Crystal	Symmetry	Method	Result
monoclinic RbTiTe<sub>2</sub>	C2/c	r2SCAN meta-GGA	unit cell volume 635.8 Å³; number of formula units Z 4; volume per atom 39.74 Å³
orthorhombic ZrV<sub>5</sub>Ga<sub>2</sub>N<sub>2</sub>	Amm2	optPBE-vdW	cell volume 258.1 Å³; number of atoms in the cell 20
triclinic As<sub>4</sub>O<sub>7</sub>	P-1	DFT-LDA	unit-cell volume (Z = 2) 263.5 Å³; volume per atom 11.98 Å³
orthorhombic TaZr<sub>2</sub>W<sub>2</sub>Mo	Amm2	GAM	cell volume V (Z = 2) 217.7 Å³